Simulation summary

trirutile-type Li₂GeF₆, missing fluorine atom (VF), 4f site at (0.28, 0.28, 0), at the chemical potential limit giving the lowest defect formation energy | r²SCAN with HSE06 band edges | E_form (EF at midgap): 0.65 eV
SrCuScS3 (Cmcm), Dy on Sr's site, in the growth that favours it most | r²SCAN with HSE06 band edges | E_form (EF at midgap): 0.54 eV